r2SCAN+SOC run on Zn2AuMg [I4/mmm, no. 139] finished: volume of the conventional unit cell (8 atoms) = 124.5 Å³
DFT-r2SCAN run on FeCrAs4 [P2/m, no. 10] finished: volume of the conventional unit cell (6 atoms) = 98.70 Å³, volume per atom = 16.45 Å³